Task: estimate the HSE06 hybrid DFT result for Na2ZnNb(PO4)3 (Cc).
Answer: magnetic moment 0.00 μB/formula unit

Q: What does r²SCAN+rVV10 give for Sc3Se (Cmcm) (remark: the magnetic order is undecided)?
A: The magnetic moment is 0.00 μB/formula unit.

Q: What does GGA-PBEsol give for La5CuBi3 (P6_3/mcm)?
A: The magnetic moment is 0.00 μB/formula unit.

Q: What does HSEsol give for rock-salt LaP (Fm-3m)?
A: The magnetic moment is 0.00 μB/formula unit.

Task: estimate the r²SCAN+rVV10 result for Cs4Ca3InCl12 (Im-3m).
Answer: magnetic moment 0.00 μB/formula unit

Q: What does r²SCAN+U give for Ba2NiCrO6 (Fm-3m)?
A: The magnetic moment is 0.00 μB/formula unit.

Task: estimate the r2SCAN meta-GGA result for Li4(PO4)F (I-4).
Answer: magnetic moment 0.00 μB/formula unit

Task: estimate the r2SCAN meta-GGA result for CsCu3Te2 (P-3m1).
Answer: magnetic moment 0.00 μB/formula unit

Task: estimate the GGA-PBE result for LuNiCuAs (I41/amd).
Answer: magnetic moment 0.00 μB/formula unit

Task: estimate the r2SCAN meta-GGA result for CsInF3 (Fm-3m).
Answer: magnetic moment 0.00 μB/formula unit

Task: estimate the GGA-PBE result for Tl3NbSe4 (I-43m).
Answer: magnetic moment 0.00 μB/formula unit

Q: What does rev-vdW-DF2 give for rhenium tetrachloride (Cmmm)?
A: The magnetic moment is 0.00 μB/formula unit.

Task: estimate the PBEsol+U result for MoSbF6 (R-3) (remark: another spin order may be lower).
Answer: magnetic moment 3.00 μB/formula unit

Task: estimate the r2SCAN meta-GGA result for MgGa2O2 (P21/m).
Answer: magnetic moment 0.00 μB/formula unit

Q: What does HSEsol give for MnPtS2O8 (C2/m) (remark: another spin order may be lower)?
A: The magnetic moment is 7.00 μB/formula unit.

Q: What does r2SCAN meta-GGA give for LaMn2PdO6 (Immm)?
A: The magnetic moment is 0.00 μB/formula unit.

Task: estimate the r²SCAN+U result for Na3Fe2O5 (P-1).
Answer: magnetic moment 5.0 μB/formula unit

Q: What does r2SCAN meta-GGA give for SrCa4(PO4)3F (P6_3)?
A: The magnetic moment is 0.00 μB/formula unit.

Q: What does r2SCAN meta-GGA give for zircon-type gadolinium vanadate?
A: The magnetic moment is 0.00 μB/formula unit.

Task: estimate the HSE06 hybrid DFT result for Ni2Cu (I41/amd) (remark: another spin order may be lower).
Answer: magnetic moment 1.37 μB/formula unit

Q: What does r2SCAN meta-GGA give for Mo3NiB3 (Cmcm)?
A: The magnetic moment is 0.00 μB/formula unit.

Q: What does EV93 give for Fe3Pd2Pt4Ni3 (P2/m) (remark: another spin order may be lower)?
A: The magnetic moment is 14.26 μB/formula unit.

Q: What does r²SCAN+rVV10 give for bismuth monobromide (P6_3/mmc)?
A: The magnetic moment is 0.00 μB/formula unit.

Task: estimate the r2SCAN meta-GGA result for CaNiO3 (P6_3/mmc).
Answer: magnetic moment 0.00 μB/formula unit